[the study of a defect (r2SCAN+rVV10, against HSE06's band edges)] tetragonal SnCd2GeAs4 in I-4, H(i): defect formation energy at mid-gap under the most favorable growth conditions = 1.24 eV